Simulation summary

## BaIr2O5 [No. 2]
r2SCAN results
energy advantage of parallel spin alignment over the best alternative arrangement: -9 meV per magnetic atom